DFT results

Ba4Cu3TiO9 (#223) | r²SCAN+U | formation enthalpy: -2.3 eV per atom